Computed values

1. KPd6TiS8 (Pm-3): DFT-r2SCAN cell volume V 291.0 Å³, number of atoms in the cell 16, volume per atom 18.19 Å³
2. GeSb2Se2Te2 (R-3m): DFT-r2SCAN cell volume V (hexagonal axes, 21 atoms) 573.0 Å³
3. TiFe6Ge6 (P6/mmm): DFT-r2SCAN cell volume V 176.5 Å³, number of formula units Z 1, volume per atom 13.58 Å³
4. ZnCo2Ga (Fm-3m): PET-OMat-S (machine-learned potential) cell volume V 190.1 Å³, number of formula units Z 4
5. CuS (copper monosulfide) (R-3m): DFT-r2SCAN cell volume V (hexagonal axes) 209.5 Å³, number of atoms in the cell 12
6. TiIr (Cmcm): MACE-MPA-0 (machine-learned potential) cell volume V (16 atoms) 239.2 Å³, volume per atom 14.95 Å³
7. PbSiO3 (Pm-3m): DFT-PBEsol cell volume V (Z = 1) 50.92 Å³
8. Au6CdPb (Pmm2): DFT-HSE06 cell volume V (Z = 1) 154.4 Å³
9. Cu16BeGa6ZrB8S32 (P-4): r2SCANh cell volume V (Z = 1) 1040 Å³
10. Hg (P6/mmm): DFT (LDA) cell volume V 68.27 Å³, number of atoms in the cell 3
11. Hf2Ti3Co8In3 (Pm-3m): DFT-r2SCAN cell volume V 231.0 Å³, number of atoms in the cell 16, volume per atom 14.44 Å³
12. MgZnO2 (P-4m2): CHGNet 0.3.0 (machine-learned potential) cell volume V 49.46 Å³, number of atoms in the cell 4